First-principles data

Calculations on Pd₅Pt₄Ge₄ (space group I4/m) with r2SCAN yield a worst-axis ρ_0λ of 28.4 ×10⁻¹⁶ Ω m².

With r2SCAN, we obtain for SrLaIn (space group P3m1) a worst-axis ρ_0λ of 255 ×10⁻¹⁶ Ω m².

With r2SCAN, we obtain for Hf₇Ni₃ (space group P6₃mc) a worst-axis ρ_0λ of 27.8 ×10⁻¹⁶ Ω m².

With r2SCAN, we obtain for Nb₃PdAg (space group I4mm) a worst-axis ρ_0λ of 25.2 ×10⁻¹⁶ Ω m².

Calculations on HfZr₂Co (space group Cmcm) with r2SCAN yield a worst-axis ρ_0λ of 52.9 ×10⁻¹⁶ Ω m².

Calculations on Y₄Si₇ (space group Pmm2) with r2SCAN yield a worst-axis ρ_0λ of 40.1 ×10⁻¹⁶ Ω m².

Calculations on Ca₂AlSi₃ (space group Imm2) with r2SCAN yield a worst-axis ρ_0λ of 32.3 ×10⁻¹⁶ Ω m².

With r2SCAN, we obtain for Y2ScCu4Si4 (space group Immm) a worst-axis ρ_0λ of 52.6 ×10⁻¹⁶ Ω m².

Calculations on ScIrGa2 (space group P21/m) with r2SCAN yield a worst-axis ρ_0λ of 13.4 ×10⁻¹⁶ Ω m².

With r2SCAN, we obtain for CaPtSn (space group Pnma) a worst-axis ρ_0λ of 32.7 ×10⁻¹⁶ Ω m².

With r2SCAN, we obtain for NiSn (space group P6₃/mmc) a worst-axis ρ_0λ of 15.6 ×10⁻¹⁶ Ω m².

Calculations on BaMg₉Ga₃ (space group C2/m) with r2SCAN yield a worst-axis ρ_0λ of 24.1 ×10⁻¹⁶ Ω m².